1. KEuGeS₄ (P2₁): HSE06+D3 spin moment per Eu atom 6.12 μB